DFT results

[DFT (r2SCAN)] tetragonal PbSrTl2 in P4/mmm: total magnetic moment per atom = 0.00 μB per atom
[r2SCAN+U] tetragonal Li2MnNiO4 in I-4m2: total magnetic moment per atom = 0.62 μB per atom
[PBE0] orthorhombic F4LiOTa in Imm2: total magnetic moment per atom = 0.00 μB per atom
[r2SCAN+rVV10] monoclinic F6Li3Lu in C2: total magnetic moment per atom = 0.00 μB per atom
[DFT (r2SCAN)] tetragonal Ge2MnSr in I-4m2: total magnetic moment per atom = 0.00 μB per atom
[DFT (PBE)] monoclinic Ag3AuTe2 in P21: total magnetic moment per atom = 0.00 μB per atom
[DFT (r2SCAN)] orthorhombic Au2Pd in Immm: total magnetic moment per atom = 0.00 μB per atom
[DFT (r2SCAN)] tetragonal CaCrN in P42/mmc: total magnetic moment per atom = 0.00 μB per atom
[r2SCAN+rVV10] tetragonal SbScTe in P4/nmm: total magnetic moment per atom = 0.00 μB per atom
[PBE+U] orthorhombic C2EuIr2 in Fddd: total magnetic moment per atom = 1.42 μB per atom
[r2SCAN+rVV10] trigonal Bi2I9Tl3 in P-3m1: total magnetic moment per atom = 0.00 μB per atom
[DFT (r2SCAN)] YbZn in Cmcm: total magnetic moment per atom = 0.00 μB per atom